- Gd2HfO5 [Cmcm]: r2SCAN shifted to the HSE06 gap refractive index for 589 nm light polarised parallel to the a-axis 1.90, refractive index n_b at 589 nm 1.95, refractive index n_c at 589 nm 1.93
- Pb₅SSe₄ [No. 160], at the lattice parameters of Hg₅SSe₄: HISS calculated smallest direct gap 0.708 eV
- GaPuO4(OH)2 [P-1]: HSE calculated lowest direct bandgap 2.88 eV
- CdZnTe₂ (112) (P-4m2) [zincblende (110)] with a TiSi (110) (Pnma) overlayer: r2SCAN+rVV10 minimum distance across the interface d_min 2.56 Å, interface dipole -0.29 eV
- SnAuLa₃S₇ [No. 173]: r²SCAN formation energy relative to the convex hull 0.0 meV per atom, cohesive energy E_c 5.01 eV atom⁻¹, calculated density 5.51 g cm⁻³, formation energy with SOC -1.744 eV atom⁻¹
- Bi₂Pb₃Se₂S₄ [No. 166]: r2SCAN shifted to the HSE06 gap+SOC calculated E_onset − E_g 0.23 eV, E_onset (direct absorption, α = 10/μm) 1.28 eV, direct-transition absorption coefficient α(589 nm) 38 per μm, ideal PCE at 0.5 μm absorber thickness (direct transitions only) 6.2 %
- Bi₂NbTi₅ [No. 115]: r²SCAN elastic modulus c11 229 GPa, elastic modulus c12 51.2 GPa, elastic modulus c13 62.8 GPa, elastic modulus c33 228 GPa, elastic modulus c44 36.8 GPa, elastic modulus c66 34.6 GPa
- Na₃GaH₂P₂O₉ [No. 12]: r²SCAN average on-site force constant of Na 60 N/m, average on-site force constant of Ga 294 N/m, average on-site force constant of H 245 N/m, average on-site force constant of P 1032 N/m, average on-site force constant of O 365 N/m